- zirconium monosulfide (ZrS) in P63/mmc: r²SCAN optical reflectivity R at 450 nm 50 %, optical reflectivity R at 550 nm 51 %, optical reflectivity R at 633 nm 54 %, optical reflectivity R at 650 nm 55 %
- AlNi3Ti2 in Cmmm: r²SCAN optical reflectivity R at 450 nm 49 %, optical reflectivity R at 550 nm 46 %, optical reflectivity R at 633 nm 40 %, optical reflectivity R at 650 nm 39 %
- Ta2Te in C2/m: r²SCAN optical reflectivity R at 450 nm 47 %, optical reflectivity R at 550 nm 49 %, optical reflectivity R at 633 nm 52 %, optical reflectivity R at 650 nm 53 %
- NbTa6W in Cmmm: r²SCAN optical reflectivity R at 450 nm 46 %, optical reflectivity R at 550 nm 42 %, optical reflectivity R at 633 nm 47 %, optical reflectivity R at 650 nm 49 %